Crystal & Space group & System & Theory & Result \\
\hline
SrBaZrVO6 & F-43m & - & GGA-PBEsol & magnetic moment per atom 0.10 μB/atom \\
Pd5Au6Bi & Immm, #71 & - & r²SCAN & electronic density of states N(EF) with SO coupling 0.33 per eV per atom \\
BaNi3Cu2 & P6/mmm, #191 & - & r²SCAN & mean Bader atomic volume of barium 21.9 Å^3; mean Bader atomic volume of nickel 14.5 Å^3; mean Bader atomic volume of copper 13.3 Å^3 \\
Ge5Te6 & R-3m, #166 & - & PBEsol + SOC & maximum phonon energy 24 meV \\
MnCr2Se3S & Cm, #8 & - & r²SCAN & single-axis rms displacement u_rms (Mn, 0 K) 0.050 angstrom; single-axis rms displacement u_rms (Cr, 0 K) 0.042 angstrom; single-axis rms displacement u_rms (Se, 0 K) 0.040 angstrom; single-axis rms displacement u_rms (S, 0 K) 0.049 angstrom \\
Mg2SiSe4 & Pnma, #62 & interstitial Se (Se_{i}) & r2SCAN with HSE06 band edges & transition level ε(2+/+) measured from the VBM 0.36 eV; transition level ε(2+/+) measured down from the CBM 2.71 eV; transition level ε(+/0) measured from the VBM 0.50 eV; donor ionization energy (+/0) 2.57 eV; transition level ε(0/2-) measured from the VBM 2.47 eV; transition level ε(0/2-) measured down from the CBM 0.59 eV \\
Sr4BiSbO & I4mm, #107 & - & HSE & high-frequency relative permittivity 7.51; RI 2.74; n_max − n_min 0.085; normal-incidence reflectivity from ε∞ 0.217; αel 35.3 Å³ per formula unit \\
ordered MgS0.8Te0.2 & I-4m2, #119 & - & GGA-PBEsol & lowest optical-branch frequency at the BZ center (negative for an imaginary mode) 47.45 cm⁻¹ \\